DFT results

Within DFT-r2SCAN, SnC (#156) (+2.4% biaxial strain in the (0001) plane, other dimensions held) is found to have a wavenumber of the lowest-lying optical phonon at the Brillouin zone centre (negative if imaginary) of 37.88 cm^-1.

BC8 Si (at 2 GPa) was studied in modified Tersoff (force field), where its wavenumber of the lowest-lying optical phonon at the Brillouin zone centre (negative if imaginary) equals -103.6 cm^-1.

Within SevenNet-l3i5 (machine-learned potential), PbCa₃O₄ (#221) is found to have a wavenumber of the lowest-lying optical phonon at the Brillouin zone centre (negative if imaginary) of -108.5 cm^-1.

Within DFT-PBEsol, Mn6N (P-31m) (+1.6% biaxial strain in the (0001) plane, other dimensions held) is found to have a wavenumber of the lowest-lying optical phonon at the Brillouin zone centre (negative if imaginary) of 178.8 cm^-1.

CoNi₅Ti (#107) was studied in EAM (force field), where its wavenumber of the lowest-lying optical phonon at the Brillouin zone centre (negative if imaginary) equals 87.70 cm^-1.

Within WC, Na2LiAlI4 (I4/mmm) is found to have a wavenumber of the lowest-lying optical phonon at the Brillouin zone centre (negative if imaginary) of -36.11 cm^-1.

Within DFT-PBEsol, AgCd2GaTe4 (I-42m) (+0.5% biaxial strain in the (001) plane) is found to have a wavenumber of the lowest-lying optical phonon at the Brillouin zone centre (negative if imaginary) of 32.51 cm^-1.

Within DFT-r2SCAN, Au3AsTe4 (I-42m) (on the lattice of Cu3AsTe4) is found to have a wavenumber of the lowest-lying optical phonon at the Brillouin zone centre (negative if imaginary) of -31.71 cm^-1.

Within r2SCAN+D3(BJ), CuAlSe₂ (#160) is found to have a wavenumber of the lowest-lying optical phonon at the Brillouin zone centre (negative if imaginary) of 50.16 cm^-1, a κ_l,avg (300 K) of 4.168 W m-1 K-1 and an average κ_L at 300 K (isotopically pure) of 4.209 W m-1 K-1.

Mg₃Zn₃Se₄Te₂ (#156) was studied in PET-OMAD-S (machine-learned potential), where its wavenumber of the lowest-lying optical phonon at the Brillouin zone centre (negative if imaginary) equals 20.90 cm^-1.

Within PET-OMat-S (machine-learned potential), Pt₈Cu (#139) is found to have a wavenumber of the lowest-lying optical phonon at the Brillouin zone centre (negative if imaginary) of 85.64 cm^-1.

Rb₂PbI₄ (#12) was studied in DFT-r2SCAN, where its wavenumber of the lowest-lying optical phonon at the Brillouin zone centre (negative if imaginary) equals 31.58 cm^-1.